Simulation summary

- monoclinic CrMoPAs3 [No. 8], in the WMoPAs3 lattice: PBEsol+DMFT electronic specific-heat coefficient γ 9.954 mJ/(mol K²)
- rhombohedral Zr2TaFe8Al [No. 160]: r²SCAN convex hull distance ΔE_hull 32 meV/atom, cohesive energy of the solid 5.19 eV atom⁻¹, density of states at the Fermi level 0.54 per eV per atom, unrenormalised electronic heat capacity coefficient 15.4 mJ/(mol K²), density ρ 8.32 g/cc, spin-orbit-corrected formation energy per atom -0.170 eV atom⁻¹
- tetragonal Cu3GaSe4 [No. 121]: r²SCAN convex hull distance ΔE_hull 0.0 meV/atom, cohesive energy of the solid 3.48 eV atom⁻¹, density of states at the Fermi level 0.71 per eV per atom, unrenormalised electronic heat capacity coefficient 13.36 mJ/(mol K²), density ρ 5.70 g/cc
- Sr2SeS [R-3m]: r2SCAN+rVV10, harmonic, at constant volume CV(298 K) from r2SCAN harmonic phonons 95.6 J/(mol K)
- hexagonal Pr3HfAs2F7 [No. 185]: a learned potential, harmonic, at constant volume, on a structure that the potential relaxed and DFT didn't constant-volume heat capacity CV at 298 K (MLIP, harmonic approximation) 290 J/(mol K)
- CrPt5Sb [P4/mmm]: r²SCAN convex hull distance ΔE_hull 0.0 meV/atom, cohesive energy of the solid 5.25 eV atom⁻¹, density of states at the Fermi level 0.79 per eV per atom, unrenormalised electronic heat capacity coefficient 13.09 mJ/(mol K²), density ρ 16.25 g/cc, spin-orbit-corrected formation energy per atom -0.303 eV atom⁻¹
- Sc2FePt [P4/mmm], (110) surface, 6.7 Å film: PBEsol+DMFT electronic specific-heat coefficient γ 57.72 mJ/(mol K²)
- orthorhombic Hf3Ir3Co3AlIn2 [No. 44]: PBEsol+DMFT electronic specific-heat coefficient γ 69.95 mJ/(mol K²)
- monoclinic ordered ScPtIn0.5Ga1.5 [No. 8]: r²SCAN convex hull distance ΔE_hull 27 meV/atom, cohesive energy of the solid 4.68 eV atom⁻¹, density of states at the Fermi level 0.35 per eV per atom, unrenormalised electronic heat capacity coefficient 3.32 mJ/(mol K²), density ρ 9.38 g/cc, spin-orbit-corrected formation energy per atom -0.886 eV atom⁻¹
- tetragonal ScNiAu2 [No. 119]: r²SCAN convex hull distance ΔE_hull 113 meV/atom, cohesive energy of the solid 4.42 eV atom⁻¹, density of states at the Fermi level 0.32 per eV per atom, unrenormalised electronic heat capacity coefficient 3.00 mJ/(mol K²), density ρ 12.92 g/cc, spin-orbit-corrected formation energy per atom -0.568 eV atom⁻¹
- cubic Hf2Rh6C [No. 225]: PBEsol+DMFT electronic specific-heat coefficient γ 17.217 mJ/(mol K²)
- MoAl5 [P6322]: PBEsol+DMFT electronic specific-heat coefficient γ 2.490 mJ/(mol K²)